Calculated properties

We ran HSE06 + SOC on electron carriers in LiMgAs in No. 216 and found that its Seebeck coefficient at 900 K (doping 1e+18 per cm³) is -582 μV/K, its Seebeck coefficient at 900 K (doping 1e+19 per cm³) is -384 μV/K, its Seebeck coefficient at 900 K (doping 1e+20 per cm³) is -196 μV/K and its Seebeck coefficient at 900 K (doping 1e+21 per cm³) is -64 μV/K.
When p-type transport in Zr2Ru3Sb2 in No. 160 is calculated with HSE06 + SOC, the Seebeck coefficient at 900 K (doping 1e+18 per cm³) is 593 μV/K, the Seebeck coefficient at 900 K (doping 1e+19 per cm³) is 429 μV/K, the Seebeck coefficient at 900 K (doping 1e+20 per cm³) is 241 μV/K and the Seebeck coefficient at 900 K (doping 1e+21 per cm³) is 91 μV/K.
When electron carriers in HgCdOSe in No. 29 is calculated with HSE06 + SOC, the Seebeck coefficient at 900 K (doping 1e+18 per cm³) is -108 μV/K and the Seebeck coefficient at 900 K (doping 1e+19 per cm³) is -107 μV/K.
When electrons in BeP2 in P21/c is calculated with HSE06 + SOC, the Seebeck coefficient at 900 K (doping 1e+18 per cm³) is -655 μV/K, the Seebeck coefficient at 900 K (doping 1e+19 per cm³) is -457 μV/K, the Seebeck coefficient at 900 K (doping 1e+20 per cm³) is -264 μV/K and the Seebeck coefficient at 900 K (doping 1e+21 per cm³) is -104 μV/K.
When electron carriers in Ga3AsTeSe2 in No. 8 is calculated with HSE06 + SOC, the Seebeck coefficient at 900 K (doping 1e+18 per cm³) is -393 μV/K, the Seebeck coefficient at 900 K (doping 1e+19 per cm³) is -217 μV/K and the Seebeck coefficient at 900 K (doping 1e+20 per cm³) is -113 μV/K.
We ran HSE06 + SOC on p-type transport in high-pressure delta-vanadia and found that its Seebeck coefficient at 900 K (doping 1e+18 per cm³) is 803 μV/K, its Seebeck coefficient at 900 K (doping 1e+19 per cm³) is 605 μV/K, its Seebeck coefficient at 900 K (doping 1e+20 per cm³) is 409 μV/K and its Seebeck coefficient at 900 K (doping 1e+21 per cm³) is 226 μV/K.
We ran HSE06 + SOC on holes in Bi2Se2S in R3m and found that its Seebeck coefficient at 900 K (doping 1e+18 per cm³) is -79 μV/K, its Seebeck coefficient at 900 K (doping 1e+19 per cm³) is 227 μV/K, its Seebeck coefficient at 900 K (doping 1e+20 per cm³) is 318 μV/K and its Seebeck coefficient at 900 K (doping 1e+21 per cm³) is 158 μV/K.
We ran HSE06 + SOC on p-type transport in SrCa3Ti4O12 in No. 6 and found that its Seebeck coefficient at 900 K (doping 1e+18 per cm³) is 879 μV/K, its Seebeck coefficient at 900 K (doping 1e+19 per cm³) is 681 μV/K, its Seebeck coefficient at 900 K (doping 1e+20 per cm³) is 482 μV/K and its Seebeck coefficient at 900 K (doping 1e+21 per cm³) is 287 μV/K.
When holes in Hf7ZrO16 in I-4m2 is calculated with HSE06 + SOC, the Seebeck coefficient at 900 K (doping 1e+18 per cm³) is 892 μV/K, the Seebeck coefficient at 900 K (doping 1e+19 per cm³) is 694 μV/K, the Seebeck coefficient at 900 K (doping 1e+20 per cm³) is 496 μV/K and the Seebeck coefficient at 900 K (doping 1e+21 per cm³) is 299 μV/K.
We ran r²SCAN + SOC on holes in BaSb2 in P21/m (remark: The undoped crystal's own electrons and holes change the coefficient by 10 μV/K or more up to 10²⁰ per cm³ at 300 K, up to 10²⁰ at 600 K and up to 10²⁰ at 900 K, and the second set's often at heavier doping and lower temperature too. Those values, of which some even have their sign reversed, hang on the overlap, and on giving electrons and holes the same relaxation time. r2SCAN can close a real gap) and found that its Seebeck coefficient at 900 K (doping 1e+18 per cm³) is -35 μV/K, its Seebeck coefficient at 900 K (doping 1e+19 per cm³) is -32 μV/K and its Seebeck coefficient at 900 K (doping 1e+21 per cm³) is 44 μV/K.
We ran r²SCAN + SOC on electron carriers in CaPtP in No. 26 (remark: The undoped crystal's own electrons and holes change the coefficient by 10 μV/K or more up to 10²⁰ per cm³ at 300 K, up to 10²⁰ at 600 K and up to 10²¹ at 900 K, and the second set's often at heavier doping and lower temperature too. Those values hang on the overlap, and on giving electrons and holes the same relaxation time. r2SCAN can close a real gap. HSE06 gives these bands no gap) and found that its Seebeck coefficient at 900 K (doping 1e+18 per cm³) is -43 μV/K, its Seebeck coefficient at 900 K (doping 1e+19 per cm³) is -44 μV/K, its Seebeck coefficient at 900 K (doping 1e+20 per cm³) is -61 μV/K and its Seebeck coefficient at 900 K (doping 1e+21 per cm³) is -104 μV/K.
We ran HSE06 + SOC on p-type transport in In2Se2S in No. 12 and found that its Seebeck coefficient at 900 K (doping 1e+18 per cm³) is 757 μV/K, its Seebeck coefficient at 900 K (doping 1e+19 per cm³) is 559 μV/K, its Seebeck coefficient at 900 K (doping 1e+20 per cm³) is 361 μV/K and its Seebeck coefficient at 900 K (doping 1e+21 per cm³) is 166 μV/K.
When p-type transport in zircon-type holmium orthovanadate is calculated with HSE06 hybrid DFT, the Seebeck coefficient at 900 K (doping 1e+18 per cm³) is 873 μV/K, the Seebeck coefficient at 900 K (doping 1e+19 per cm³) is 674 μV/K, the Seebeck coefficient at 900 K (doping 1e+20 per cm³) is 476 μV/K and the Seebeck coefficient at 900 K (doping 1e+21 per cm³) is 282 μV/K.
When electron carriers in Mg2PtSi in No. 194 is calculated with HSE06 + SOC, the Seebeck coefficient at 900 K (doping 1e+18 per cm³) is 3 μV/K, the Seebeck coefficient at 900 K (doping 1e+19 per cm³) is 3 μV/K, the Seebeck coefficient at 900 K (doping 1e+20 per cm³) is 3 μV/K and the Seebeck coefficient at 900 K (doping 1e+21 per cm³) is 1 μV/K.
We ran r²SCAN + SOC on electrons in ZnC4O4·2H2O in C2/c (remark: The electrons are so heavy that they may hop rather than move in bands, which the calculation assumes) and found that its Seebeck coefficient at 900 K (doping 1e+18 per cm³) is -849 μV/K, its Seebeck coefficient at 900 K (doping 1e+19 per cm³) is -651 μV/K, its Seebeck coefficient at 900 K (doping 1e+20 per cm³) is -452 μV/K and its Seebeck coefficient at 900 K (doping 1e+21 per cm³) is -252 μV/K.
When electron carriers in selenium disulfide in No. 1 is calculated with r²SCAN + SOC, the Seebeck coefficient at 900 K (doping 1e+18 per cm³) is -688 μV/K, the Seebeck coefficient at 900 K (doping 1e+19 per cm³) is -490 μV/K, the Seebeck coefficient at 900 K (doping 1e+20 per cm³) is -299 μV/K and the Seebeck coefficient at 900 K (doping 1e+21 per cm³) is -138 μV/K.